Calculated properties

- IrCuCs₂I₆ (No. 225): r2SCAN average volume per atom 35.8 Å3/atom